Computed values

When RbNdO₂ (R-3m) is calculated with DFT (r2SCAN), the cell volume V (hexagonal axes, 12 atoms) is 226.6 Å³. When D022 TiAl₃ (I4/mmm) is calculated with MACE-MPA-0 (machine-learned potential), the cell volume V is 124.6 Å³ and the number of formula units Z is 2. When Ag₇Cu₃ (C2/m) is calculated with PET-OMat-S (machine-learned potential), the cell volume V (20 atoms) is 320.7 Å³ and the volume per atom is 16.04 Å³. When LiYBr₂Cl₂ (I-4) is calculated with r2SCANh, the cell volume V is 596.4 Å³ and the number of atoms in the cell is 24. We ran DFT-PBEsol on Hf2WMo3N6 (P3m1) and found that its cell volume V (12 atoms) is 124.9 Å³. When Cs₂PbCl₂At₂ (I4/mmm) is calculated with PET-MAD-S 1.6 (machine-learned potential), the cell volume V is 639.8 Å³ and the number of formula units Z is 2. We ran r2SCAN+rVV10 on C₄HCl₂NO₂ (P2₁/c) and found that its cell volume V (40 atoms) is 556.8 Å³. We ran DFT (r2SCAN) on Pd₂Cu₉Au (P4/mmm) and found that its cell volume V is 151.1 Å³, its number of formula units Z is 1 and its volume per atom is 12.59 Å³. We ran r2SCAN+U on Ca₅Cu₆O₁₂ (P2/c) and found that its cell volume V (46 atoms) is 560.7 Å³. We ran SevenNet-l3i5+D3(BJ) (machine-learned potential) on CaAl2O4 (P21/m) and found that its cell volume V is 145.5 Å³ and its number of formula units Z is 2. When Sr₃In (P4/mmm) is calculated with DFT (r2SCAN), the cell volume V (Z = 1) is 179.3 Å³. When La₂W₄Si₃GeC₂ (I4mm) is calculated with PET-OMAD-S (machine-learned potential), the cell volume V is 389.9 Å³ and the number of formula units Z is 2.